formula & space group & method & remark & magnetic moment [μB/formula unit] \\
\hline
Co2BiTe & P-6m2 & r²SCAN & - & 2.8 \\
lead nickel oxide (PbNi$_{2}$O$_{3}$) & Cmmm & LDA & - & 0.00 \\
aluminum titanium oxide (AlTi$_{6}$O$_{3}$) & I4mm & r²SCAN & - & 0.00 \\
lithium bismuth sulfide (LiBiS$_{2}$) & P3m1 & PBE & - & 0.00 \\
CsTl2TaSe4 & I-42m & r²SCAN+rVV10 & - & 0.00 \\
lutetium iron silicide (Lu$_{2}$Fe$_{3}$Si) & R$\bar{3}$m & r²SCAN & - & 0.00 \\
La$_{3}$Te$_{2}$S & P$\bar{3}$m1 & r²SCAN+rVV10 & - & 0.00 \\
Fe-Mn-Pt-Ni compound FeMnPt$_{3}$Ni & P4mm & LDA & not the ground state & 6.01 \\